Formula & Space group & Theory & Result \\
\hline
Sc4Ti3O12 (scandium titanium oxide) & P-1, #2 & HSE06 hybrid DFT & volume of the conventional unit cell 405.5 Å³; number of formula units Z 2; volume per atom 10.67 Å³ \\
KBa2AsBr2 & Amm2, #38 & DFT (PBE) & cell volume (Z = 2) 470.8 Å³ \\